DFT results

## Au3Sb (space group Pmmn)
r2SCAN results
DOS at the Fermi level: 0.38 per eV per atom

## Li2 Mg3 Pa1 Se6 (space group C2/m)
r2SCAN results
formation enthalpy: -1.5 eV per atom

## D03 Ta₃W
r2SCAN results
bulk modulus K: 229 GPa

## Ir1 Na4 O4 (space group I4/m)
r2SCAN results
electron DOS effective mass: 15 m_0
conduction band effective density of states N_c at 300 K: 1.4e+21 per cm³
ΔE to next CB (same spin): 0.00 eV
effective mass of a hole (m*_h): 6.7 m_0
hole DOS effective mass: 5.8 m_0
valence band effective density of states N_v at 300 K: 3.5e+20 per cm³